{"formula": "AgZnVO4", "sg": "I-4", "xc": "SevenNet-0 (machine-learned potential)", "frequency of the lowest Γ-point optical mode (negative values denote imaginary frequencies) [cm⁻¹]": 51.21}
{"formula": "KHF2", "sg": "R-3m", "xc": "r2SCAN", "E_above_hull [meV per atom]": 20, "cohesive energy per atom [eV per atom]": 3.64, "mass density [g/cc]": 1.91, "experimental value": "KHF2 (α, I4/mcm): density = 2.37 g/cm³ (relative density)"}
{"formula": "Tl3CuMn2Cl8", "sg": "P-3m1", "xc": "r2SCAN+U+rVV10 shifted to the HSE06 gap", "index of refraction at 589 nm for light polarized perpendicular to the c-axis": 1.92, "refractive index for 589 nm light polarised parallel to the c-axis": 2.02}
{"formula": "Sr6RhPt", "sg": "P-31c", "case": "Pt_i⁰ center, 32 atoms per supercell", "xc": "optB88-vdW", "density of states N(E) averaged over approximately E_F ± 0.4 eV [states/eV per atom]": 0.531}